Computed values

According to r²SCAN+U, rhombohedral Ni2MnGeO6 in R-3, No. 148 has a net moment per formula unit of 1.0 μB.
According to HSE, CaMg28ZnCr2O32 in Fmmm (remark: the magnetic order is undecided) has a magnetic moment per formula unit of 0.00 μB.
According to r²SCAN, cubic LiB6 in Pm-3m, No. 221 has a magnetic moment per formula unit of 0.00 μB.
At the r²SCAN+rVV10 level, monoclinic K2TlGdI6 in C2, No. 5 shows a magnetic moment of 7.0 μB per formula unit.
According to r²SCAN, cubic NaLuRhH6 in F-43m, No. 216 has a magnetic moment per formula unit of 0.00 μB.
At the DFT-LDA level, cubic RuCo2Al in Fm-3m, No. 225 shows a magnetic moment per formula unit of 3.68 μB.
According to HSE06+D3, monoclinic K2Sn2S5 in C2/c, No. 15 has a total spin moment of 0.00 μB/formula unit.
According to r²SCAN+rVV10, monoclinic K2LaPaTe4 in P2/m, No. 10 has a total spin moment of 0.00 μB per formula unit.
At the r²SCAN level, Ag2Hg2SiSe3S2 in P21 shows a total spin moment of 0.00 μB/formula unit.
At the r²SCAN level, tetragonal Ir5Sn7 in I4mm, No. 107 shows a net magnetisation of 0.00 μB per formula unit.
At the r²SCAN level, rhombohedral CsPbF3 shows a total spin moment of 0.00 μB/formula unit.
At the r²SCAN+U level, rhombohedral MnTi4(PO4)6 in R-3, No. 148 (remark: the magnetic order is undecided) shows a magnetic moment of 5.00 μB per formula unit.